DFT results

silver(I) tellurite (C2/m) by GGA-PBE => unit cell volume 489.5 Å³, number of atoms in the cell 24, volume per atom 20.39 Å³
Ti₂SnP (P6₃/mmc) by PET-OMat-S (machine-learned potential) => unit cell volume 145.0 Å³, number of atoms in the cell 8
Al2PAs (P3m1) by GGA-PBEsol => unit cell volume 86.49 Å³, number of formula units Z 1
V6SnPb (Pm-3) by MS-PBEl => unit cell volume 122.9 Å³, number of atoms in the cell 8
GdCoAl₂ (Cmcm) by r²SCAN => unit cell volume 285.3 Å³, number of atoms in the cell 16
Mn₂Am₂O₇ (Fd-3m) by r²SCAN+U => unit cell volume 1038 Å³, number of atoms in the cell 88
hcp zinc metal (P6₃/mmc) by revPBE => unit cell volume (2 atoms) 31.30 Å³, volume per atom 15.65 Å³
Mg9Sb2Te6 (P-3m1) by r²SCAN+rVV10 => unit cell volume (17 atoms) 444.0 Å³, volume per atom 26.12 Å³
HfInTe₂ (R-3m) by mBEEF => unit cell volume (hexagonal axes, 12 atoms) 397.7 Å³
La₂AsSe (P4/mmm) by MS1 => unit cell volume 115.4 Å³, number of atoms in the cell 4, volume per atom 28.85 Å³
CrCo₂ (Cmcm) by MACE-MPA-0 (machine-learned potential) => unit cell volume (Z = 4) 127.7 Å³, volume per atom 10.64 Å³
Ba2MgGe2O7 (P-421m) by r²SCANh => unit cell volume (Z = 2) 389.0 Å³
Ni2Ge (P63/mmc) by GGA-PBE => unit cell volume 71.70 Å³, number of formula units Z 2
BaCdAsF (P4/nmm) by MS0 => unit cell volume 187.5 Å³, number of formula units Z 2
Pd₂CuIn (P4/mmm) by OFR2 => unit cell volume (Z = 1) 60.03 Å³
CaZnCl₄ (I4₁/a) by HSE => unit cell volume (24 atoms) 571.9 Å³, volume per atom 23.83 Å³